First-principles data

PET-OMat-S (machine-learned potential) predicts that Al2MgPt9 (P-3m1, no. 164) has a unit cell volume (12 atoms) of 182.2 Å³ and a volume per atom of 15.18 Å³.
EAM (force field) gives Pt2Ni3Fe4 (Imm2, no. 44) a conventional cell volume (Z = 2) of 208.7 Å³.
PBE+D3(BJ) predicts that VMoS3Te (Pmn2_1, no. 31) has a volume of the conventional unit cell (12 atoms) of 222.5 Å³.
r2SCAN+rVV10 gives Pb5Se2I6 (C2/m, no. 12) a unit cell volume (26 atoms) of 962.4 Å³.
r²SCAN gives Al2ZnAu2 (P-3m1, no. 164) a unit-cell volume (Z = 1) of 86.35 Å³.
r²SCAN predicts that Sr3MgGeP4 (Pnna) has a volume of the conventional unit cell (36 atoms) of 958.0 Å³.
r²SCAN predicts that Zn2Sc (P6_3/mmc, no. 194) has a volume of the conventional unit cell (Z = 4) of 198.2 Å³.
PET-MAD-S 1.6 (machine-learned potential) gives NbRu5CoAl5 (I-4m2) a cell volume V of 322.2 Å³ and a number of atoms in the cell of 24.
r2SCAN+U gives Mn2O3F (C2) a unit cell volume of 360.4 Å³ and a number of atoms in the cell of 36.
PET-OMat-S+D3(BJ) (machine-learned potential) gives Zn2CdTeSe2 (P3m1, no. 156) a cell volume V of 159.1 Å³ and a number of atoms in the cell of 6.
r²SCAN gives WLi2NaF6 (R-3, no. 148) (remark: doubtful: a missing or small moment may come from starting with too little spin, or none) a unit cell volume (hexagonal axes) of 356.6 Å³ and a number of formula units Z of 3.
PET-OMat-S (machine-learned potential) gives SnAg2Sb2 (R-3m, no. 166) (remark: doubtful: it relaxed to a cell whose proportions differ from the given one's by over 8%) a volume of the conventional unit cell (hexagonal axes, 15 atoms) of 376.9 Å³ and a volume per atom of 25.13 Å³.
r2SCAN-L gives Al2RhNb (P4/mmm, no. 123) a unit cell volume of 59.78 Å³ and a number of formula units Z of 1.
r2SCANh predicts that BaCu4S4 (P-3m1) has a unit cell volume (Z = 1) of 164.5 Å³ and a volume per atom of 18.28 Å³.
rVV10 predicts that AuO2 (Fd-3m, no. 227) has a volume of the unit cell (Z = 16) of 809.6 Å³.
r²SCAN gives IrRuBaGe2 (F222, no. 22) a volume of the unit cell (20 atoms) of 421.1 Å³ and a volume per atom of 21.05 Å³.
r2SCAN+rVV10 gives InTi3N (Pm-3m, no. 221) a unit cell volume of 73.25 Å³ and a number of atoms in the cell of 5.
r²SCAN gives Mg2Hg2S2SeTe (Cm) a cell volume V (16 atoms) of 440.7 Å³.
GGA-PBEsol predicts that PtPd4Mg5 (P4/mmm, no. 123) has a unit cell volume (Z = 1) of 154.6 Å³ and a volume per atom of 15.46 Å³.
r2SCAN+rVV10 predicts that TlTe2 (P-3m1, no. 164) has a unit-cell volume of 93.63 Å³ and a number of atoms in the cell of 3.
rev-vdW-DF2 predicts that SbTe2 (P-3m1, no. 164) has a unit cell volume of 95.58 Å³ and a number of formula units Z of 1.
HSE06 gives In3RhPd2 (P-3m1, no. 164) a unit-cell volume of 102.7 Å³, a number of formula units Z of 1 and a volume per atom of 17.11 Å³.
r²SCAN predicts that YBaF5 (C2/c, no. 15) has a volume of the conventional unit cell of 418.9 Å³ and a number of atoms in the cell of 28.
GGA-PBE gives BiIn5Ba5 (P-6m2, no. 187) a volume of the conventional unit cell of 408.9 Å³ and a number of formula units Z of 1.
CHGNet 0.3.0 (machine-learned potential) gives beta′-ZnAg (Pm-3m, no. 221) a volume of the conventional unit cell (Z = 1) of 32.29 Å³ and a volume per atom of 16.14 Å³.
r2SCAN+rVV10 gives Re2Zr2STe7 (P3m1, no. 156) a unit-cell volume of 328.7 Å³, a number of atoms in the cell of 12 and a volume per atom of 27.40 Å³.
SevenNet-0 (machine-learned potential) predicts that ZrHfSi2O8 (I-4m2, no. 119) has a unit cell volume of 267.6 Å³, a number of formula units Z of 2 and a volume per atom of 11.15 Å³.
MACE-MPA-0+D3(BJ) (machine-learned potential) gives In3BiSe6 (P2_1/m, no. 11) a volume of the unit cell (20 atoms) of 532.2 Å³.
HSE06 gives Mo3BaTe3 (P6_3/m, no. 176) a volume of the conventional unit cell of 365.1 Å³ and a number of formula units Z of 2.
HSE06 predicts that chalcopyrite ZnSiAs2 has a volume of the unit cell (16 atoms) of 345.4 Å³.
MS2 predicts that Mg4TeSe3 (P63mc) has a volume of the conventional unit cell (16 atoms) of 446.2 Å³.
r²SCAN gives Sn2Pu (I4_1/amd, no. 141) a volume of the conventional unit cell (Z = 8) of 629.5 Å³.